First-principles data

Within LDA, NiSe (P4/nmm, no. 129) is found to have a unit cell volume of 62.99 Å³ and a number of atoms in the cell of 4.
Within WC, wurtzite InAs is found to have a conventional cell volume of 115.1 Å³, a number of formula units Z of 2 and a volume per atom of 28.78 Å³.
Within PET-OMat-S (machine-learned potential), Li2N2S3O3 (C2) is found to have a unit cell volume of 296.9 Å³, a number of atoms in the cell of 20 and a volume per atom of 14.85 Å³.
ordered Cd0.25Hg0.5Zn0.25Te (P3m1, no. 156) was studied in PBEsol, where its unit cell volume (8 atoms) equals 262.1 Å³.
Within CHGNet 0.3.0 (machine-learned potential), WO3 (Pbcn) is found to have a unit cell volume (32 atoms) of 463.7 Å³ and a volume per atom of 14.49 Å³.
Na2YLaO4 (P2/m) was studied in MACE-MPA-0 (machine-learned potential), where its unit cell volume (Z = 1) equals 123.3 Å³.
Within PBE+U, SnSiO4 (F-43m, no. 216) is found to have a unit cell volume of 547.2 Å³ and a number of formula units Z of 4.
CdB2O4 (Ama2) was studied in r2SCAN, where its conventional cell volume equals 247.2 Å³ and its number of atoms in the cell equals 28.